Task: estimate the HSE06 result for the (101) At6Rb2Te surface (space group I4/m) (13.5 Å thick film).
Answer: surface electron affinity χ 4.16 eV

Q: What does MS0 give for the (100) B2NP surface (space group Pmn21) (12.9 Å thick film)?
A: The surface electron affinity χ is 3.68 eV.

Q: What does HSE06 give for the (110) ordered AgAlTe0.5Se1.5 surface (space group C2) (outermost layer Se, subsurface Al, from the bulk band edges)?
A: The surface electron affinity χ is 4.03 eV.

Task: estimate the HSE06 result for the (100) Co2N4Sr5 surface (space group P4/ncc) (outermost layer a half layer of Sr, subsurface SrN, from the bulk band edges).
Answer: surface electron affinity χ 2.14 eV

Task: estimate the HSE06 result for the (0001) surface of BaSrAg2P2 (space group P-3m1) (ending in half a plane of Ba over AgP, from the bulk band edges) (remark: The ionisation energy lies outside the usual range, so it may be wrong).
Answer: surface electron affinity χ 0.51 eV

Q: What does r2SCAN+rVV10 give for the (10-1) ClH2O2Tm surface (space group P21/m) (outermost layer Cl (out of OCl), subsurface Tm, O (out of OCl) and H, from the bulk band edges) (remark: 4f levels left out)?
A: The surface electron affinity χ is 3.60 eV.

Q: What does HSE06 give for the (100) ordered InAs0.25P0.75 surface (space group Amm2) (outermost layer In2P2, subsurface In2AsP, from the bulk band edges)?
A: The surface electron affinity χ is 4.34 eV.

Task: estimate the r2SCAN+D3(BJ)-ATM result for a free-standing 2D crystal of BiGeTe3 (space group P-31m) (N = 2 layers).
Answer: surface electron affinity χ 4.24 eV

Task: estimate the r²SCAN result for the (210) ordered In0.25Al0.75As surface (space group P-43m) (outermost layer a half layer of InAl, subsurface As, from the bulk band edges).
Answer: surface electron affinity χ 3.61 eV

Task: estimate the HISS result for the (100) B2GaP3 surface (space group Imm2) (8.4 Å thick film).
Answer: surface electron affinity χ 4.50 eV

Q: What does r2SCAN+U give for the (10-1) double perovskite Bi2MnNiO6 surface (space group P21/c) (outermost layer a half layer of O, subsurface a half layer of O, O, Bi2NiMn, O, 2 O, 2 O and O, from the bulk band edges)?
A: The surface electron affinity χ is 4.18 eV.

Task: estimate the PBEsol result for the (010) AsBi2S2 surface (space group C2/m) (8.1 Å thick film).
Answer: surface electron affinity χ 4.91 eV

Q: What does TASK give for the (010) Cl3CsPd surface (space group Ibam) (13.6 Å thick film)?
A: The surface electron affinity χ is 3.76 eV.

Q: What does r2SCAN+U give for the (010) F4MnNa surface (space group P21/c) (outermost layer F, subsurface F and NaMn, from the bulk band edges)?
A: The surface electron affinity χ is 5.58 eV.

Q: What does HSE06 give for the (010) surface of Ba2Sb3 (space group P21/c) (ending in Sb over Sb (out of BaSb), Ba (out of BaSb) and Sb, from the bulk band edges)?
A: The surface electron affinity χ is 3.02 eV.

Task: estimate the HSE06 result for a slab model of the (10-11) surface of O2Si (~14 Å thick, outermost O replaced by Se).
Answer: electron affinity χ 4.31 eV

Q: What does PBEsol give for the (110) surface of Hg2SSe (space group I-42d) (8.5 Å film)?
A: The surface electron affinity χ is 4.78 eV.

Task: estimate the r2SCAN+rVV10 result for the (100) C12H8Ag2N4 surface (space group C2/c) (outermost layer a half layer of Ag, subsurface N, from the bulk band edges).
Answer: surface electron affinity χ 3.15 eV

Q: What does HSE06 give for the (102) B2Ba3N4 surface (space group P212121) (outermost layer a half layer of N, subsurface a half layer of Ba, a half layer of N and N, from the bulk band edges)?
A: The surface electron affinity χ is 0.42 eV.

Q: What does HISS give for the (11-20) InNiO3 surface (space group R3c) (10.4 Å thick film)?
A: The surface electron affinity χ is 6.54 eV.

Q: What does HSE06 give for the (001) FeSSe surface (space group Pmn21) (outermost layer Se, subsurface Fe, from the bulk band edges)?
A: The surface electron affinity χ is 4.33 eV.

Q: What does r²SCAN give for the (100) Au3P7Sn surface (space group P21/m) (outermost layer Au2Sn, subsurface 2 P, from the bulk band edges)?
A: The surface electron affinity χ is 4.73 eV.

Task: estimate the HSE06 result for the (111) surface of NdHO (space group P4/nmm) (ending in H2O2 over 4 Nd, from the bulk band edges) (remark: 4f levels left out).
Answer: surface electron affinity χ 1.57 eV

Task: estimate the HSE06 result for the (010) surface of (NH4)2VOF4 (space group Pna21) (ending in H over H (out of NH2), NH (out of NH2) and F, from the bulk band edges).
Answer: surface electron affinity χ 1.46 eV